ThP7 (thorium heptaphosphide) (space group P2_12_12_1) by r2SCAN → field gradient Vzz (Th) 14.5 ×10²¹ V/m², field gradient's asymmetry (Th) 0.55, quadrupole coupling size (Th) 1089 MHz, highest NQR line (Th) 310 MHz